| Compound | Symmetry | Functional | Calculated minimum direct band gap with spin-orbit coupling [eV] |
|---|---|---|---|
| SrAuScTe₃ | Pnma, orthorhombic | r2SCAN+rVV10 | 0.48 |